Calculated properties

SrFeIrO6 (space group P312) by Boltzmann equation in r²SCAN (remark: without scattering by spins) -> ratio of κL in the most conductive direction to that in the least conductive at 300 K (Boltzmann transport, r²SCAN) 2.01, worst-direction phonon thermal conductivity kph at 300 K (Boltzmann transport, r2SCAN) 3.75 W m⁻¹ K⁻¹, isotropic average of the lattice thermal conductivity at 300 K at the r2SCAN level 6.27 W m⁻¹ K⁻¹
Hf2TaCo (space group P4/mmm) by r2SCAN meta-GGA -> ħω_p 4.45 eV, RMS Fermi velocity 4.15 ×10⁵ m/s, ρ0 × λ 11.6 ×10⁻¹⁶ Ω m², plasma frequency along the direction where it is lowest 3.00 eV, ωp,max 5.02 eV, ρ × λ (best axis) 9.21 ×10⁻¹⁶ Ω m²
IrSbTe (space group P2_13) by r2SCAN meta-GGA -> tellurium 5s occupation number per atom 1.8, mean energy of the filled tellurium 5s states measured from the valence band edge -11.78 eV, tellurium 5p occupation number per atom 4.1, mean energy of the filled tellurium 5p states measured from the valence band edge -3.63 eV
trigonal holmium trihydride by r2SCAN meta-GGA -> onset of interband transitions 2.08 eV, solar-weighted absorptance of an optically thick sample 76 %, luminous transmittance T_lum for a 10 nm thin film 74 %, width of the energy range where the principal components of Re ε differ in sign 0.00 eV, mean imaginary part of the interband dielectric function from 800 to 2500 nm 0.00
zinc tantalate (space group P4_2/mnm), Ta monovacancy (V_Ta), in the growth that favours it most by r²SCAN with HSE06 band edges -> ΔEf(q = +3) with the Fermi energy at the VBM 4.40 eV, ΔEf(q = +2) with the Fermi energy at the VBM 5.88 eV, ΔEf(q = 0) with the Fermi energy at the VBM 7.35 eV, ΔEf(q = -1) with the Fermi energy at the VBM 8.91 eV, ΔEf(q = -2) with the Fermi energy at the VBM 10.53 eV, ΔEf(q = -3) with the Fermi energy at the VBM 12.32 eV
Ba3DyRhO6 (space group R-3c) by HSE06 hybrid DFT (remark: 4f levels left out) -> computed bandgap energy 3.8 eV
Ca2Ag2Al (space group Immm) by r2SCAN meta-GGA -> mean net atomic charge of Ca from Bader analysis 1.36 e, mean net atomic charge of Ag from Bader analysis -1.32 e, mean net atomic charge of Al from Bader analysis -0.08 e
ZnO/Mg0.1875Zn0.8125O on ZnO(0001) by HSE06 + spin-orbit coupling (remark: this method failed a lab check: barrier for holes) -> hole barrier from ZnO into Mg0.1875Zn0.8125O 0.141 eV